DFT results

crystal & space group & case & method & remark & result \\
\hline
orthorhombic Al1 K2 Li1 P2 & No. 72 & hole transport & r2SCAN+SOC & - & max. power factor/τ (T = 300 K) 8.9 ×10¹⁰ W/(m K² s); max. power factor/τ (T = 600 K) 19 ×10¹⁰ W/(m K² s); max. power factor/τ (T = 900 K) 28 ×10¹⁰ W/(m K² s) \\
rhombohedral Ag1 S2 Sb1 & No. 166 & - & DFT (PBEsol) & - & ΔE relative to C2/c 19.76 meV atom⁻¹ \\
monoclinic Hf3 S5 Se5 Ti2 & No. 8 & - & optB88-vdW & doubtful: the gap is so narrow that the bands may be crossed or inverted & calculated band gap E$_g$ 0.11 eV \\
low clinoenstatite MgSiO$_3$ & - & Ni atom occupying a Mg lattice site (Ni$_{\mathrm{Mg}}$), on the 4e position, fractional coordinates 0.25, 0.65, 0.47 & r2SCAN with HSE06 band edges & further charges may be stable & ZPL position for electron capture by a center of charge +1 5.49 eV; reorganization energy for electron capture by the q = +1 defect 1.18 eV; mean energy of the phonons coupled to electron capture by a center of charge +1 88 meV; S (Huang–Rhys, lower bound) for e⁻ capture at q = +1 13.4; classical barrier for nonradiative electron capture in the +1 charge state 3.93 eV; PL peak position for radiative electron capture by the +1 charge state 4.31 eV \\